Cl<sub>6</sub>CsRbTh (space group P-31c) by r2SCAN+rVV10 -> nearest-neighbour Th–Cl distance 2.69 Å, nearest-neighbour Rb–Cl distance 3.29 Å, nearest-neighbour Cs–Cl distance 3.42 Å